Sc2TeS (P63/mmc, #194) | DFT-r2SCAN | bulk modulus B 87 GPa
Ti2ReCo2Be (P4/mmm, #123) | DFT-r2SCAN | ΔHf -0.29 eV/atom
P-3m1 SnSe2(0001) on R-3m SnSb2Te4(0001) | r2SCAN+rVV10 with HSE06 band edges | valence band offset ΔEv (positive if lower in SnSb2Te4) -1.13 eV | conduction band offset ΔEc (positive if lower in SnSb2Te4) -0.0838 eV
C14H16Ag2F6N6O8S2 (C2/m, #12) | r2SCAN+rVV10 shifted to the HSE06 gap | static index of refraction (electronic only) 1.68 | high-frequency dielectric constant ε∞ 2.83 | real refractive index (589 nm) 1.73 | long-wavelength birefringence 0.150 | birefringence at 589 nm 0.171 | Abbe no. 13